Computed values

Sc4Se3N (Pm-3m)
functional: DFT (r2SCAN)
remark: doubtful: it includes the strain energy of another functional's geometry
alloy formation enthalpy from the Fm-3m parent compounds ScSe and ScN: 352.5 meV/atom